Simulation summary

tetragonal BeIn₂Te₄ (I4̄, No. 82) was studied in r2SCAN+rVV10, where its maximum acousto-optic figure of merit M_2 for longitudinal waves equals 83.10 10⁻¹⁵ s³/kg, its maximum n⁷p²/(ρv) for Brillouin scattering equals 1963 10⁻⁹ m² s/kg, its orientation-averaged dn/dp equals 28.61 10⁻³ per GPa and its maximum stress-optic coefficient equals 56.62 per TPa.